Calculated properties

Formula & Space group & Case & Functional & Result \\
\hline
NaTl-type LiGa & - & -3% biaxial strain in the (001) plane, other dimensions held & vdW-DF2 & lowest optical phonon frequency at Γ (imaginary shown as negative) 148.1 cm-1 \\
tetragonal TiTaCu$_2$ & P4/mmm, tetragonal & on the lattice of TiTaRu2 & PBEsol & average DOS within approximately ±0.2 eV of the Fermi level 1.093 states/eV per atom; Fermi-surface average of v$_F$ 1.945 10⁵ m/s; spin polarization around the Fermi energy -3.31 %; largest local spin magnetic moment μ$_{spin}$ 0.231 μ_B; direction-averaged Drude plasma frequency 3.749 eV; in-plane Drude plasma frequency 3.892 eV \\